Calculated properties

ZnO(11-20) on GdTaO4(001) by r2SCAN+rVV10 with HSE06 band edges (remark: 4f levels left out) -> valence offset (film less substrate) 0.404 eV, conduction offset (film less substrate) -2.68 eV
cubic IrMoTiZr (F-43m) by LDA -> volume 15.8 Å³/atom
trigonal InS3Si (P-31m), biaxial ε_∥ = -0.5%, (0001) plane by HSE06+D3 -> lowest optical phonon at the zone centre (negative if imaginary) 56.41 cm⁻¹
MoCo2 (Cmcm), at 15 GPa by PBEsol -> calculated band gap 0.00 eV
tetragonal Au2BaSi2 (I4/mmm) by r2SCAN -> colour CIELAB (L*) 74, colour CIELAB (a*) -3, colour CIELAB (b*) -1, colour CIELAB (C*) 3
monoclinic TiW (P2_1/m) by r2SCAN -> interband ε2 (0.5 eV) 148, interband ε2 (0.75 eV) 68, interband ε2 (1 eV) 37, interband ε2 (1.25 eV) 23, interband ε2 (1.5 eV) 18, interband ε2 (2 eV) 18
tetragonal Al2SnY5 (I4/mcm) by r2SCAN -> field gradient Vzz (Al) -1.11 ×10²¹ V/m², field gradient's asymmetry (Al) 0.95, quadrupole coupling size (Al) 3.93 MHz, highest NQR line (Al) 1.05 MHz, field gradient Vzz (Sn) 1.39 ×10²¹ V/m², field gradient's asymmetry (Sn) 0.00
alpha-quartz O2Si (P3_221), magnesium-on-silicon substitution next to a nitrogen-on-oxygen substitution by PBE0 (remark: Mg_Si–N_O(-3) may not be converged; Mg_Si–N_O can rearrange into a lower defect) -> transition level above valence band (-2/-3) 5.96 eV
monoclinic Ba2Ce3Se8 (C2/m) by r2SCAN+rVV10 -> mean Bader basin volume (Ba) 30.0 Å³, mean Bader basin volume (Ce) 19.7 Å³, mean Bader basin volume (Se) 40.8 Å³
orthorhombic AlBa2CaGe2 (Ibam) by r2SCAN -> mean spins with what they induce (Ba) 0.42 μB
tetragonal Al2As4SiZn (I-42m) by rVV10 -> mean electron mass 0.07 m_e
amorphous (TiO2)0.9(SiO2)0.1 by r2SCAN+rVV10 (remark: a learned potential made the glass; this method failed its lab check; its conductivities tend to be low) -> Allen-Feldman thermal conductivity (600 K) 1.39 W/(m K)
orthorhombic Au4Fr3 (Cmcm) by r2SCAN -> nearest neighbours (Au–Au) 2.73 Å, nearest neighbours (Fr–Au) 3.41 Å
SrY2O4 (Fd-3m), Y vacancy by r2SCAN with HSE06 band edges -> unpaired electrons (charge +1) 0.00, unpaired electrons (charge 0) 1, unpaired electrons (charge -1) 0.00, unpaired electrons (charge -2) 1, unpaired electrons (charge -3) 0.00
monoclinic Ba2O5Po (C2/c) by HSE06 -> calculated least direct gap 2.79 eV, calculated band gap with spin-orbit coupling 2.75 eV, calculated least direct gap with spin-orbit coupling 2.83 eV
cubic Nb15Sn (Pm-3m) by r2SCAN -> calculated band gap 0.00 eV
monoclinic As4Ba2CaGa2 (C2/m), hole-type charge carriers by HSE06 + SOC -> Seebeck coefficient at 300 K (doping 1e+18 per cm³) 572 μV/K, Seebeck coefficient at 300 K (doping 1e+19 per cm³) 375 μV/K, Seebeck coefficient at 300 K (doping 1e+20 per cm³) 190 μV/K, Seebeck coefficient at 300 K (doping 1e+21 per cm³) 53 μV/K
tetragonal Cl4RbSnTl (I4mm) by r2SCAN+rVV10 -> electron density of states mass 2.1 m_e, effective density of conduction states at 300 K 7.9e+19 per cm³, distance to the next conduction band 0.00 eV, hole mass 0.21 m_e, hole density of states mass 0.77 m_e, effective density of valence states at 300 K 1.7e+19 per cm³
monoclinic PbSe4ThTl2 (P2/m) by r2SCAN+rVV10 -> distance to the next valence band 0.90 eV
monoclinic ClO4PaTi (C2/m) by r2SCAN shifted to the HSE06 gap -> refractive index at 589 nm (along b) 2.06, refractive index at 589 nm (along c) 2.17, refractive index at 589 nm (perpendicular to the bc plane) 2.21
tetragonal Al2ScTi (P4/mmm) by r2SCAN -> absorption of a small sphere in water (400 to 700 nm) 16 μm²/μm³, absorption of a small sphere in water (700 to 1350 nm) 5.8 μm²/μm³
monoclinic Ir2NiZn (C2/m) by r2SCAN + SOC -> spin magnetisation 0.26 T
tetragonal Bi2EuIO4 (P4/mmm), at T = 600 K by r2SCAN -> cubic forces at classical thermal displacements percent of harmonic 22, four phonon percent of heat carrying phonons scattering 20, tunnelling percent of conductivity 10
TlIn4I5 (R-3m) by HSE06 -> lattice constant a 4.983 Å, lattice constant c 61.09 Å, density 4.923 g/cm³, mean distance to the nearest neighbour 3.522 Å